First-principles data

Crystal  Space group  Functional  net magnetization [Bohr magnetons per atom]
AlCr5Se8  F-43m  DFT (r2SCAN)  1.2